Q: What does DFT (PBEsol) give for Cs2Mg2Si2O7 (P-31m)?
A: The cell volume is 166.4 Å³ and the number of formula units Z is 1.

Q: What does DFT (PBEsol) give for Zr6VSb2 (P-62m)?
A: The cell volume (Z = 1) is 189.8 Å³.

Task: estimate the SevenNet-l3i5 (machine-learned potential) result for Li4YVO6 (C2).
Answer: cell volume (24 atoms) 237.0 Å³

Task: estimate the r2SCAN+rVV10 result for Ge2BiGaTe5 (P3m1).
Answer: cell volume 261.6 Å³, number of formula units Z 1 and volume per atom 29.06 Å³